First-principles data

Task: estimate the PBEsol+DMFT result for NiTiGe (space group P-62m).
Answer: largest lasting moment of a d shell in the paramagnet 0.135 μB, largest instantaneous moment of a d shell 1.630 μB and mass enhancement of the quasiparticles 1.264

Q: What does r²SCAN give for PtPd<sub>3</sub>Ca<sub>6</sub> (space group P2<sub>1</sub>/m)?
A: The states at Fermi level with spin-orbit coupling is 0.41 per eV per atom.

Q: What does r²SCAN give for Mg<sub>4</sub>Ba<sub>9</sub>N (space group I4/m)?
A: The nearest neighbours (Ba–N) is 2.68 Å and the nearest neighbours (Ba–Mg) is 3.79 Å.

Q: What does r²SCAN+rVV10 give for Bi<sub>10</sub>Ca<sub>2</sub>O<sub>17</sub> (space group Cm)?
A: The density is 7.96 g/cm³.

Q: What does r²SCAN give for Al<sub>4</sub>Pd<sub>2</sub>La (space group Pnma)?
A: The states at the Fermi level is 0.36 per eV per atom.

Q: What does HSE give for the (31-1) facet of Ag<sub>5</sub>LaBa<sub>2</sub>S<sub>6</sub> (space group C2/m) (top layer S, then Ag, from the bulk band edges)?
A: The surface electron affinity is 2.93 eV.

Task: estimate the r²SCAN result for Y2Pt3Cu (space group P63/mmc).
Answer: unscreened plasma energy of free electrons 3.23 eV, least unscreened plasma energy over polarisations 2.75 eV, lowest plasmon 13.28 eV, sunlight absorbed by an opaque piece 41 %, daylight through a 10 nm film 16 % and width of hyperbolic range 0.00 eV

Task: estimate the r²SCAN result for the (010) facet of AlSrB<sub>3</sub>O<sub>7</sub> (space group Cmme) (top layer SrO, then B, from the bulk band edges).
Answer: surface electron affinity -1.45 eV